DFT (r2SCAN) predicts that SrLa2Ir9 (R-3m, No. 166) has a mean interband ε2 from 800 to 2500 nm of 52.
DFT (r2SCAN) predicts that V3CrMn2 (P4/mmm, No. 123) has a mean interband ε2 from 800 to 2500 nm of 34.
DFT (r2SCAN) gives Sc2RhGe (P21/m) a mean interband ε2 from 800 to 2500 nm of 26.
r²SCAN+rVV10 predicts that HfTiBi4 (I422) has a mean interband ε2 from 800 to 2500 nm of 43.
DFT (r2SCAN) predicts that LaRh2Ge (Cmcm, No. 63) has a mean interband ε2 from 800 to 2500 nm of 31.
r²SCAN+rVV10 gives La3CSb (P63/mmc, No. 194) a mean interband ε2 from 800 to 2500 nm of 22.
DFT (r2SCAN) predicts that Sr2ZnSn3 (Cm, No. 8) has a mean interband ε2 from 800 to 2500 nm of 18.
DFT (r2SCAN) predicts that Mg2NbRh5B2 (P4/mbm) has a mean interband ε2 from 800 to 2500 nm of 31.
r²SCAN+rVV10 predicts that TbZrSb (I4/mmm) has a mean interband ε2 from 800 to 2500 nm of 24.
DFT (r2SCAN) predicts that HoPtAs (P63/mmc, No. 194) has a mean interband ε2 from 800 to 2500 nm of 23.
DFT (r2SCAN) predicts that ScRuGa2 (P21/m, No. 11) has a mean interband ε2 from 800 to 2500 nm of 28.
DFT (r2SCAN) gives Ce2ScB6C3 (P6/mmm, No. 191) a mean interband ε2 from 800 to 2500 nm of 24.
DFT (r2SCAN) gives Ag6AuZn2 (C2/m, No. 12) a mean interband ε2 from 800 to 2500 nm of 30.
DFT (r2SCAN) predicts that Hf3IrPd2Al3 (P-62m, No. 189) has a mean interband ε2 from 800 to 2500 nm of 29.
DFT (r2SCAN) gives ScPt (Pnma, No. 62) a mean interband ε2 from 800 to 2500 nm of 37.
DFT (r2SCAN) predicts that Ni2TiIn (P4/mmm, No. 123) has a mean interband ε2 from 800 to 2500 nm of 25.
DFT (r2SCAN) predicts that YCuGa3 (I-4m2) has a mean interband ε2 from 800 to 2500 nm of 27.
r²SCAN+rVV10 predicts that Sr2GaSnBi (Pmmn, No. 59) has a mean interband ε2 from 800 to 2500 nm of 14.
DFT (r2SCAN) gives Pd2Cu3Zn (C2/m, No. 12) a mean interband ε2 from 800 to 2500 nm of 38.
DFT (r2SCAN) gives Ba4Pd3Ga (Pmm2, No. 25) a mean interband ε2 from 800 to 2500 nm of 22.
DFT (r2SCAN) predicts that BaIn6Ge2 (P4/mmm) has a mean interband ε2 from 800 to 2500 nm of 67.
DFT (r2SCAN) gives TcRu3 (P63/mmc, No. 194) a mean interband ε2 from 800 to 2500 nm of 55.
DFT (r2SCAN) predicts that LiTh2Ir4Si3 (P-4m2, No. 115) has a mean interband ε2 from 800 to 2500 nm of 25.
DFT (r2SCAN) predicts that Ca2LaIr2 (Immm, No. 71) has a mean interband ε2 from 800 to 2500 nm of 22.
DFT (r2SCAN) gives Zr4PdZn3 (P4/mmm, No. 123) a mean interband ε2 from 800 to 2500 nm of 39.
DFT (r2SCAN) gives CaRh2Ga9 (P6/mmm, No. 191) a mean interband ε2 from 800 to 2500 nm of 26.
DFT (r2SCAN) predicts that MgAu6Zn2 (P-3m1) has a mean interband ε2 from 800 to 2500 nm of 33.
DFT (r2SCAN) predicts that Sc2Pd4Au3 (C2/m) has a mean interband ε2 from 800 to 2500 nm of 29.
DFT (r2SCAN) gives BaCuAl2 (Cmcm) a mean interband ε2 from 800 to 2500 nm of 21.
DFT (r2SCAN) gives Hf3Co2Cu (Cmmm, No. 65) a mean interband ε2 from 800 to 2500 nm of 27.
DFT (r2SCAN) predicts that MgRh3Ga2 (P-3m1, No. 164) has a mean interband ε2 from 800 to 2500 nm of 23.
DFT (r2SCAN) predicts that PdPtGe4 (Pnc2, No. 30) has a mean interband ε2 from 800 to 2500 nm of 32.